Computed values

We ran r2SCAN on Pt2NiSn (P4/mmm) and found that its min. optical phonon freq. at Γ (imag. as negative) is 74.73 cm-1.
When W2MoAl (Ama2) is calculated with PET-MAD-S 1.6 (machine-learned potential), the min. optical phonon freq. at Γ (imag. as negative) is 114.2 cm-1.
We ran r2SCAN on CrIr₅ (Cmmm) and found that its min. optical phonon freq. at Γ (imag. as negative) is 113.5 cm-1.
When TiCo₄Al₃ (P4/mmm) is calculated with PET-OMat-S (machine-learned potential), the min. optical phonon freq. at Γ (imag. as negative) is 184.9 cm-1.